DFT results

Crystal; Functional; Magnetic moment [μB per formula unit]
K2PtCl6-type Rb2TeCl6; r2SCAN+rVV10; 0.00